Computed values

half-Heusler yttrium palladium bismuthide; r2SCAN+rVV10; hole mass in the heaviest direction 0.20 mₑ; holes' distance to the next band at their edge 0.00 eV; electrons' least distance to the next band, among the states near their edge 1.03 eV; holes' least distance to the next band, among the states near their edge 0.00 eV; mean mass of the heavier carrier 0.50 mₑ; contrast between the electrons' and the holes' directions 1.0
AgP8I (Pm); r²SCAN; hole mass in the heaviest direction 4.43 mₑ; holes' distance to the next band at their edge 0.76 eV; electrons' least distance to the next band, among the states near their edge 0.31 eV; holes' least distance to the next band, among the states near their edge 0.63 eV; distance from the electrons' edge to the other spin's 0.00 eV; distance from the holes' edge to the other spin's 0.00 eV
SrSiN$_{2}$ (R-3m); r²SCAN; hole mass in the heaviest direction 0.83 mₑ; holes' distance to the next band at their edge 1.06 eV; least vertical distance from the electrons' band to the next, near its edge 3.09 eV; holes' least distance to the next band, among the states near their edge 0.90 eV
P-copper tungsten sulfide; r2SCAN+rVV10; hole mass in the heaviest direction 1.23 mₑ; holes' distance to the next band at their edge 0.00 eV; electrons' least distance to the next band, among the states near their edge 0.51 eV; holes' least distance to the next band, among the states near their edge 0.00 eV; mean hole mass within the layers 1.23 mₑ
Ba3SnSe3S (R3m); r²SCAN; hole mass in the heaviest direction 0.40 mₑ; density-of-states mass of the holes 0.33 mₑ; holes' distance to the next band at their edge 1.95 eV; holes' least distance to the next band, among the states near their edge 1.81 eV
1T-Lu$_{2}$CCl$_{2}$ (P-3m1); r2SCAN+rVV10; hole mass in the heaviest direction 44.75 mₑ; holes' distance to the next band at their edge 0.00 eV; electrons' least distance to the next band, among the states near their edge 3.58 eV; holes' least distance to the next band, among the states near their edge 0.00 eV; mean hole mass within the layers 1.67 mₑ
SrBi$_{2}$Sb$_{2}$O$_{9}$ (I4/mmm); r²SCAN; hole mass in the heaviest direction 5.12 mₑ; holes' distance to the next band at their edge 0.22 eV; electrons' least distance to the next band, among the states near their edge 1.40 eV; holes' least distance to the next band, among the states near their edge 0.13 eV
CaMgZn$_{4}$As$_{4}$ (P-3m1); r²SCAN; hole mass in the heaviest direction 0.84 mₑ; holes' distance to the next band at their edge 0.00 eV; electrons' least distance to the next band, among the states near their edge 0.55 eV; holes' least distance to the next band, among the states near their edge 0.00 eV; mean mass of the heavier carrier 0.58 mₑ